DFT results

IrNiTi2 [Fm-3m]
functional: DFT (r2SCAN)
mean Bader basin volume (Ti): 9.4 Å³
mean Bader basin volume (Ni): 14.4 Å³
mean Bader basin volume (Ir): 23.5 Å³

Y2Au5Zn3 [Cmc21]
functional: DFT (r2SCAN)
mean Bader basin volume (Y): 15.0 Å³
mean Bader basin volume (Au): 23.9 Å³
mean Bader basin volume (Zn): 13.6 Å³

Y2RhB10 [Pbam]
functional: DFT (r2SCAN)
mean Bader basin volume (Y): 14.1 Å³
mean Bader basin volume (Rh): 16.4 Å³
mean Bader basin volume (B): 8.8 Å³

CoTi5 [P63/mmc]
functional: DFT (r2SCAN)
mean Bader basin volume (Ti): 14.7 Å³
mean Bader basin volume (Co): 21.9 Å³

NiSe [R-3m]
functional: r²SCAN+rVV10
mean Bader basin volume (Ni): 12.1 Å³
mean Bader basin volume (Se): 23.4 Å³

Ga2S3 [P6122]
functional: DFT (r2SCAN)
mean Bader basin volume (Ga): 12.5 Å³
mean Bader basin volume (S): 28.3 Å³

Bi6FeNb3O18 [P1]
functional: r²SCAN+U
mean Bader basin volume (Bi): 18.3 Å³
mean Bader basin volume (Fe): 8.1 Å³
mean Bader basin volume (Nb): 9.3 Å³
mean Bader basin volume (O): 13.2 Å³

Ir2MgW [P4/mmm]
functional: DFT (r2SCAN)
mean Bader basin volume (Mg): 5.0 Å³
mean Bader basin volume (W): 12.6 Å³
mean Bader basin volume (Ir): 21.1 Å³

BaFeC [P4/nmm]
functional: r²SCAN+rVV10
mean Bader basin volume (Ba): 37.2 Å³
mean Bader basin volume (Fe): 9.8 Å³
mean Bader basin volume (C): 14.1 Å³

MnP-type AsFe [Pnma]
functional: DFT (r2SCAN)
mean Bader basin volume (Fe): 10.7 Å³
mean Bader basin volume (As): 17.3 Å³

GaRh2Sr [R-3m]
functional: DFT (r2SCAN)
mean Bader basin volume (Sr): 17.3 Å³
mean Bader basin volume (Rh): 20.9 Å³
mean Bader basin volume (Ga): 14.3 Å³

HgMgSc2 [Fm-3m]
functional: DFT (r2SCAN)
mean Bader basin volume (Sc): 14.2 Å³
mean Bader basin volume (Mg): 16.1 Å³
mean Bader basin volume (Hg): 42.8 Å³

Na2RbS4Sb [I-42m]
functional: r²SCAN+rVV10
mean Bader basin volume (Rb): 27.9 Å³
mean Bader basin volume (Na): 10.7 Å³
mean Bader basin volume (Sb): 18.6 Å³
mean Bader basin volume (S): 38.5 Å³

MoRb2S3 [P-1]
functional: r²SCAN+rVV10
mean Bader basin volume (Rb): 28.8 Å³
mean Bader basin volume (Mo): 16.4 Å³
mean Bader basin volume (S): 36.2 Å³

RbTl2CdCl5 [Immm]
functional: r²SCAN+rVV10
mean Bader basin volume (Rb): 30.5 Å³
mean Bader basin volume (Tl): 32.4 Å³
mean Bader basin volume (Cd): 15.0 Å³
mean Bader basin volume (Cl): 31.7 Å³

AuCFeLa2 [P4/mmm]
functional: DFT (r2SCAN)
mean Bader basin volume (La): 22.1 Å³
mean Bader basin volume (Fe): 17.7 Å³
mean Bader basin volume (Au): 31.9 Å³
mean Bader basin volume (C): 14.7 Å³

F2NiPd [R-3m]
functional: r²SCAN+U+rVV10
mean Bader basin volume (Ni): 8.2 Å³
mean Bader basin volume (Pd): 23.9 Å³
mean Bader basin volume (F): 11.9 Å³

Ag2Al9Sr3 [Immm]
functional: DFT (r2SCAN)
mean Bader basin volume (Sr): 18.7 Å³
mean Bader basin volume (Ag): 25.7 Å³
mean Bader basin volume (Al): 21.7 Å³

BaRh4Sn2Sr [P-6m2]
functional: DFT (r2SCAN)
mean Bader basin volume (Ba): 28.9 Å³
mean Bader basin volume (Sr): 20.5 Å³
mean Bader basin volume (Rh): 23.7 Å³
mean Bader basin volume (Sn): 25.4 Å³

Cl11CoLa6 [P42/n]
functional: r²SCAN+rVV10
mean Bader basin volume (La): 22.5 Å³
mean Bader basin volume (Co): 26.9 Å³
mean Bader basin volume (Cl): 27.3 Å³

BiCdSb [P3m1]
functional: r²SCAN+rVV10
mean Bader basin volume (Cd): 23.9 Å³
mean Bader basin volume (Bi): 31.9 Å³
mean Bader basin volume (Sb): 31.5 Å³

Ag2Ca5Cu [Pbam]
functional: DFT (r2SCAN)
mean Bader basin volume (Ca): 17.7 Å³
mean Bader basin volume (Cu): 47.3 Å³
mean Bader basin volume (Ag): 49.0 Å³

In2Se3 [C2/m]
functional: r²SCAN+rVV10
mean Bader basin volume (In): 16.8 Å³
mean Bader basin volume (Se): 32.2 Å³

AcCs3S9U2 [P-3m1]
functional: r²SCAN+rVV10
mean Bader basin volume (Cs): 36.7 Å³
mean Bader basin volume (Ac): 24.4 Å³
mean Bader basin volume (U): 17.5 Å³
mean Bader basin volume (S): 32.0 Å³

Nb10O19SiSr [P63]
functional: DFT (r2SCAN)
mean Bader basin volume (Sr): 17.3 Å³
mean Bader basin volume (Nb): 11.2 Å³
mean Bader basin volume (Si): 2.8 Å³
mean Bader basin volume (O): 12.9 Å³

K2NNaO3 [I4cm]
functional: DFT (r2SCAN)
mean Bader basin volume (K): 20.1 Å³
mean Bader basin volume (Na): 10.8 Å³
mean Bader basin volume (N): 13.0 Å³
mean Bader basin volume (O): 19.1 Å³

O8RuS2 [C2/m]
functional: r²SCAN+rVV10
mean Bader basin volume (Ru): 11.9 Å³
mean Bader basin volume (S): 3.7 Å³
mean Bader basin volume (O): 14.8 Å³

Mo2TaTi [Fm-3m]
functional: DFT (r2SCAN)
mean Bader basin volume (Ti): 10.1 Å³
mean Bader basin volume (Ta): 16.4 Å³
mean Bader basin volume (Mo): 19.1 Å³

B4NdRu4 [I41/acd]
functional: DFT (r2SCAN)
mean Bader basin volume (Nd): 16.1 Å³
mean Bader basin volume (Ru): 14.6 Å³
mean Bader basin volume (B): 8.0 Å³

Cl2I4PuRb2 [C2/m]
functional: r²SCAN+U
mean Bader basin volume (Rb): 31.9 Å³
mean Bader basin volume (Pu): 19.9 Å³
mean Bader basin volume (I): 52.7 Å³
mean Bader basin volume (Cl): 35.7 Å³

CePb2Rb3Se6 [C2/m]
functional: r²SCAN+rVV10
mean Bader basin volume (Rb): 28.8 Å³
mean Bader basin volume (Pb): 25.2 Å³
mean Bader basin volume (Ce): 19.9 Å³
mean Bader basin volume (Se): 38.1 Å³

Br6Cs2NaZr [Fm-3m]
functional: r²SCAN+rVV10
mean Bader basin volume (Cs): 39.6 Å³
mean Bader basin volume (Na): 8.9 Å³
mean Bader basin volume (Zr): 14.8 Å³
mean Bader basin volume (Br): 39.3 Å³